Computed values

Sn3SbF9 (Pbcm)
functional: r²SCAN
electron occupation of the 5s subshell per tin atom: 1.7
occupied Sn 5s band center relative to the valence band maximum: -3.01 eV
electron occupation of the 5p subshell per tin atom: 0.9
occupied Sn 5p band center relative to the valence band maximum: -3.25 eV
electron occupation of the 5s subshell per antimony atom: 1.6
occupied Sb 5s band center relative to the valence band maximum: -5.83 eV

tetragonal LaCu₄Ag₈ (I4/mmm)
functional: r²SCAN
electron occupation of the 5d subshell per lanthanum atom: 2.3
occupied La 5d band center relative to the Fermi level: -2.75 eV
electron occupation of the 4f subshell per lanthanum atom: 0.2
occupied La 4f band center relative to the Fermi level: -2.50 eV
electron occupation of the 3d subshell per copper atom: 9.8
occupied Cu 3d band center relative to the Fermi level: -2.66 eV

ZrNi2ZnAl4 (I4/mmm)
functional: r²SCAN
electron occupation of the 4d subshell per zirconium atom: 3.6
occupied Zr 4d band center relative to the Fermi level: -1.87 eV
electron occupation of the 3d subshell per nickel atom: 9.0
occupied Ni 3d band center relative to the Fermi level: -2.36 eV
electron occupation of the 3d subshell per zinc atom: 9.9
occupied Zn 3d band center relative to the Fermi level: -7.27 eV

ScRhPdPt (Pmmm)
functional: r²SCAN
electron occupation of the 3d subshell per scandium atom: 1.8
occupied Sc 3d band center relative to the Fermi level: -2.71 eV
electron occupation of the 4d subshell per rhodium atom: 8.4
occupied Rh 4d band center relative to the Fermi level: -2.19 eV
electron occupation of the 4d subshell per palladium atom: 9.2
occupied Pd 4d band center relative to the Fermi level: -3.25 eV